Simulation summary

Crystal & Space group & Case & Theory & Result \\
\hline
Cu$_2$BS$_3$ & #36 & - & r2SCAN & copper electric field gradient (V$_{zz}$) -1.69 ×10²¹ V/m²; EFG asymmetry parameter η at the Cu site 0.35; Cu quadrupolar coupling magnitude 9.01 MHz; frequency of the uppermost Cu NQR line 4.60 MHz; boron electric field gradient (V$_{zz}$) 0.62 ×10²¹ V/m²; EFG asymmetry parameter η at the B site 0.58 \\
La$_3$Ir & #62 & neutral La vacancy ($\mathrm{V_{La}}$), site 8d at 0.16 0.07 0.68, La-rich & r2SCAN & defect formation energy 1.98 eV \\